Q: What does DFT (r2SCAN) give for BiCuO2 (space group C2/m)?
A: The zz component of the Bi electric-field-gradient tensor in its principal axis system is -37.7 ×10²¹ V/m², the Bi quadrupolar asymmetry parameter η_Q is 0.40, the magnitude of the Bi quadrupole coupling constant is 385 MHz and the highest Bi NQR frequency is 63.3 MHz.

Q: What does DFT (r2SCAN) give for Sc2SbSe (space group R-3m)?
A: The zz component of the Sc electric-field-gradient tensor in its principal axis system is 0.07 ×10²¹ V/m², the Sc quadrupolar asymmetry parameter η_Q is 0.00, the magnitude of the Sc quadrupole coupling constant is 0.353 MHz, the highest Sc NQR frequency is 0.076 MHz, the zz component of the Sb electric-field-gradient tensor in its principal axis system is -0.50 ×10²¹ V/m² and the Sb quadrupolar asymmetry parameter η_Q is 0.00.